{"compound": "RuCo3", "space_group": "P-6m2", "method": "OFR2", "cell volume V (Z = 1) [Å³]": 44.98, "volume per atom [Å³]": 11.24}
{"compound": "AuLi2F6", "space_group": "P42/mnm, No. 136", "method": "r2SCAN", "cell volume V [Å³]": 207.2, "number of atoms in the cell": 18, "volume per atom [Å³]": 11.51}
{"compound": "AgCuNd", "space_group": "C2/m, No. 12", "method": "r2SCAN", "cell volume V (12 atoms) [Å³]": 251.9, "volume per atom [Å³]": 20.99}
{"compound": "Mg3Sn4GeO8", "space_group": "Pm", "method": "rev-vdW-DF2", "cell volume V (16 atoms) [Å³]": 259.3, "volume per atom [Å³]": 16.21}
{"compound": "CdSb2", "space_group": "Pna21, No. 33", "method": "PBEsol", "cell volume V [Å³]": 420.3, "number of formula units Z": 4}
{"compound": "beta-HgS", "space_group": "F-43m", "method": "PBE", "cell volume V [Å³]": 218.0, "number of formula units Z": 4}
{"compound": "Ga2TlAg3Se6", "space_group": "C2/m, No. 12", "method": "PET-OMAD-S (machine-learned potential)", "cell volume V [Å³]": 495.9, "number of atoms in the cell": 24, "volume per atom [Å³]": 20.66}
{"compound": "GeBO3", "space_group": "Cm, No. 8", "method": "r2SCAN", "cell volume V [Å³]": 329.8, "number of atoms in the cell": 20}
{"compound": "Ir2CaC2", "space_group": "Fddd, No. 70", "method": "HSE06", "cell volume V (Z = 8) [Å³]": 553.1}
{"compound": "Re2Co21B6", "space_group": "Fm-3m", "method": "r2SCAN", "cell volume V [Å³]": 1118, "number of formula units Z": 4}
{"compound": "MnB2O4", "space_group": "P21, No. 4", "method": "r2SCAN+U", "cell volume V (Z = 2) [Å³]": 123.2, "volume per atom [Å³]": 8.800}
{"compound": "Fe2CaSiP", "space_group": "I4mm, No. 107", "method": "r2SCAN-L", "cell volume V [Å³]": 145.9, "number of atoms in the cell": 10, "volume per atom [Å³]": 14.59}
{"compound": "TaTiZn", "space_group": "P4/nmm, No. 129", "method": "r2SCAN", "cell volume V [Å³]": 98.85, "number of formula units Z": 2}
{"compound": "BiFrBr6", "space_group": "R-3, No. 148", "method": "rVV10", "cell volume V (hexagonal axes, 24 atoms) [Å³]": 853.8}
{"compound": "CdHgSeTe", "space_group": "P3m1", "method": "Stillinger-Weber (force field)", "cell volume V [Å³]": 123.6, "number of formula units Z": 1}
{"compound": "PtAc2O2", "space_group": "I4/mmm, No. 139", "method": "HSE06", "cell volume V [Å³]": 220.6, "number of atoms in the cell": 10}
{"compound": "IrFe3", "space_group": "P63/mmc, No. 194", "method": "MACE-MPA-0 (machine-learned potential)", "cell volume V (Z = 2) [Å³]": 99.55}
{"compound": "Y2Mn2Ga", "space_group": "Cmmm", "method": "HSE06", "cell volume V [Å³]": 194.2, "number of formula units Z": 2}
{"compound": "CaGaGeH", "space_group": "P3m1", "method": "PET-OMAD-S (machine-learned potential)", "cell volume V (Z = 1) [Å³]": 67.72}
{"compound": "Au8WMo", "space_group": "Cmmm, No. 65", "method": "PET-MAD-S 1.6 (machine-learned potential)", "cell volume V [Å³]": 345.1, "number of formula units Z": 2, "volume per atom [Å³]": 17.26}
{"compound": "arsenopyrite-type rhodium diphosphide", "method": "r2SCAN+rVV10", "cell volume V [Å³]": 180.1, "number of formula units Z": 4}
{"compound": "spinel zinc cobaltite", "method": "r2SCAN", "cell volume V (56 atoms) [Å³]": 526.4}
{"compound": "fcc calcium metal", "space_group": "Fm-3m, No. 225", "method": "revPBE", "cell volume V (4 atoms) [Å³]": 175.4}
{"compound": "BaNCOI", "space_group": "Pnma, No. 62", "method": "MACE-MPA-0 (machine-learned potential)", "cell volume V [Å³]": 511.2, "number of atoms in the cell": 20, "volume per atom [Å³]": 25.56}
{"compound": "Ba3SiS", "space_group": "Imma", "method": "SG4", "cell volume V [Å³]": 771.6, "number of atoms in the cell": 20}
{"compound": "KLiBe2Bi2", "space_group": "P-3m1", "method": "PET-MAD-S 1.6 (machine-learned potential)", "cell volume V (6 atoms) [Å³]": 140.7}
{"compound": "Zr3N", "space_group": "P6322, No. 182", "method": "HSE12s", "cell volume V [Å³]": 144.9, "number of atoms in the cell": 8}
{"compound": "BiAsSe3", "space_group": "R3m, No. 160", "method": "r2SCAN+rVV10", "cell volume V (hexagonal axes, 15 atoms) [Å³]": 389.4}
{"compound": "Cu5Rh", "space_group": "C2/m, No. 12", "method": "PBEsol", "cell volume V (Z = 2) [Å³]": 141.3, "volume per atom [Å³]": 11.78}
{"compound": "In2Sr4N", "space_group": "I41/amd, No. 141", "method": "PBEsol", "cell volume V (Z = 4) [Å³]": 815.5, "volume per atom [Å³]": 29.12}
{"compound": "AuCs2Cl", "space_group": "Fm-3m, No. 225", "method": "HSE06", "cell volume V [Å³]": 634.1, "number of formula units Z": 4, "volume per atom [Å³]": 39.63}
{"compound": "gamma′-gallium monoselenide", "space_group": "R-3m, No. 166", "method": "HSE06+D3", "cell volume V (hexagonal axes) [Å³]": 301.3, "number of atoms in the cell": 12}